Ce2RbSe6 in #71 by r2SCAN+rVV10 → unit cell volume 530.6 Å³, number of formula units Z 2